DFT results

trirutile TiLi₂F₆ / PBE / cell volume (18 atoms): 201.7 Å³ / volume per atom: 11.20 Å³
InScYN₃ (space group C2/m) / PBEsol / unit cell volume: 305.4 Å³ / number of atoms in the cell: 24 / volume per atom: 12.73 Å³